First-principles data

PET-OMAD-S+D3(BJ) (machine-learned potential) predicts that Pt1 S1 Se3 Sn1 (Cm) (remark: doubtful: it relaxed to a cell whose proportions differ from the given one's by over 8%) has a unit cell volume (Z = 2) of 252.5 Å³.